r²SCAN predicts that BaSnN2 (space group R-3m) has a calculated density of 7.41 g/cm^3, an energy relative to the most stable decomposition products of 319 meV/atom and a cohesive energy of 3.92 eV/atom.
r²SCAN+rVV10 predicts that zinc-blende CdSe has a calculated density of 5.59 g/cm^3 and an energy relative to the most stable decomposition products of -378 meV/atom. As measured, it has a density of 5.74 g/cm³ (zincblende, 300 K).
r²SCAN predicts that Sr2MnCuSi2 (space group P4/nmm) has a calculated density of 4.29 g/cm^3, a cohesive energy of 3.75 eV/atom and an electronic DOS g(E_F) of 0.288 per eV per atom.
r²SCAN+rVV10 predicts that MnPS3 (space group C2/m) has a calculated density of 2.96 g/cm^3, an energy relative to the most stable decomposition products of -90 meV/atom and a cohesive energy of 3.92 eV/atom.
r²SCAN gives Li5BaF7 (space group P31c) a calculated density of 3.55 g/cm^3, an energy relative to the most stable decomposition products of 65 meV/atom and a cohesive energy of 4.58 eV/atom.
r²SCAN gives CeCo2P2 (space group I4/mmm) a calculated density of 7.42 g/cm^3, an energy relative to the most stable decomposition products of -44 meV/atom, a cohesive energy of 5.06 eV/atom and an electronic DOS g(E_F) of 0.20 per eV per atom.
r²SCAN+U+rVV10 predicts that MnMoO4 (space group I-4) has a calculated density of 2.19 g/cm^3. As measured, MnMoO4 (C2/m) has a density of 4.05 g/cm³.
r²SCAN predicts that chalcocyanite (CuSO4) has a calculated density of 3.89 g/cm^3, an energy relative to the most stable decomposition products of -62 meV/atom and a cohesive energy of 4.25 eV/atom. In experiments on it, the density is 3.902 g/cm³ (chalcocyanite, synthetic, from X-ray cell) and the cohesive energy is 2385.2 kJ/mol (298 K).
r²SCAN+U gives rhombohedral CoZrF6 a calculated density of 3.63 g/cm^3 and an energy relative to the most stable decomposition products of 21 meV/atom.
r²SCAN gives KAsF4 (space group P2_1) a calculated density of 3.15 g/cm^3 and an energy relative to the most stable decomposition products of 13 meV/atom.
GGA-PBEsol predicts that B1 SrSe (-0.75% [001] uniaxial strain) has a calculated density of 4.680 g/cm^3, a mean NN distance of 3.074 Å, a shortest Se–X distance (X in the first shell) of 3.074 Å, a d_max from Se to its first coordination shell of 3.101 Å and a strain averaged over the two transverse directions of 0.092 %. In experiments on unstrained SrSe (Fm-3m), the density is 4.54 g/cm³.
r²SCAN+U gives ScCrO3 (space group R-3) a calculated density of 4.50 g/cm^3 and an energy relative to the most stable decomposition products of 51 meV/atom.
r²SCAN predicts that Y2Ir3Ga3 (space group Im-3m) (no spin) has a calculated density of 10.36 g/cm^3, a cohesive energy of 5.48 eV/atom and an electronic DOS g(E_F) of 0.50 per eV per atom.
r²SCAN predicts that LiErMg3O5 (space group Imm2) has a calculated density of 5.29 g/cm^3 and an energy relative to the most stable decomposition products of 60 meV/atom.
r²SCAN predicts that L21 MgNi2Sn has a calculated density of 7.58 g/cm^3, a cohesive energy of 3.80 eV/atom and an electronic DOS g(E_F) of 0.48 per eV per atom.
r²SCAN gives Hf2Ni2GeSi (space group P2_1/m) a calculated density of 10.77 g/cm^3, an energy relative to the most stable decomposition products of 16 meV/atom, a cohesive energy of 5.94 eV/atom and an electronic DOS g(E_F) of 0.14 per eV per atom.